compound, symmetry, method, remark, result
W-Co compound WCo₃, #187, GGA-PBEsol, -, magnetization M 0.95 μB/atom
Th₂COTe, #119, r²SCAN, -, theoretical minimum direct band gap 1.63 eV
zirconium titanium nitride (Zr₃TiN₂), #38, PBEsol+DMFT, -, max. long-lived d moment (PM state) 0.092 μ_B; highest instantaneous on-site magnetic moment of the d electrons 1.491 μ_B; effective mass enhancement 1.050
Li2PaNpN4, I-4m2, r²SCAN, -, formation energy from the elements -1.42 eV/atom
strontium lanthanum osmium iodide (SrLa₆OsI₁₂), #148, r2SCAN+rVV10, -, mean Sr Bader volume 20.2 Å^3; mean La Bader volume 24.4 Å^3; mean Os Bader volume 39.0 Å^3; mean I Bader volume 52.2 Å^3
titanium tantalum germanide (Ti₂TaGe), #225, rev-vdW-DF2, doubtful: it includes the strain energy of another functional's geometry, formation energy from the elements -0.24 eV/atom
La-Pd-In-Ga compound LaPdIn₄Ga₂, #123, r²SCAN, -, theoretical band gap 0.00 eV
yttrium magnesium ruthenium carbide (Y₂MgRuC), #123, r²SCAN, -, "resistivity × MFP, worst axis 28.7 ×10⁻¹⁶ Ω m²"